Simulation summary

Formula, Space group, Functional, Result
MoRu4Al3, Cmmm, PBEsol, unit-cell volume (32 atoms) 432.3 Å³
PtAgBi2, P-3m1, PBEsol, unit-cell volume 95.29 Å³; number of atoms in the cell 4
vacancy-ordered double perovskite rubidium hexachlorotellurate, Fm-3m, r²SCAN+rVV10, unit-cell volume 1044 Å³; number of atoms in the cell 36; volume per atom 29.00 Å³
ordered Ca3Mg0.5Cd1.5In0.5Ga0.5, I4mm, PBEsol, unit-cell volume (24 atoms) 643.0 Å³
Al2RhO5, Cmcm, r2SCAN, unit-cell volume 332.8 Å³; number of atoms in the cell 32
In24Al7SbP32, P-43m, r²SCANh, unit-cell volume 1568 Å³; number of formula units Z 1
lithium molybdenum selenide (LiMo3Se3), Pcca, r2SCAN, unit-cell volume 1233 Å³; number of atoms in the cell 56
Ti3Au4N2, P-3m1, r2SCAN, unit-cell volume 126.2 Å³; number of formula units Z 1
fcc Ir, Fm-3m, vdW-DF-cx, unit-cell volume (4 atoms) 56.52 Å³
K2SrTiO4, I-4, r²SCANh, unit-cell volume (16 atoms) 306.4 Å³
kesterite Cu2ZnGeS4, I-4, optB88-vdW, unit-cell volume 305.4 Å³; number of atoms in the cell 16
Rb3GdBr2Cl4, C2, r²SCAN+rVV10, unit-cell volume (20 atoms) 792.6 Å³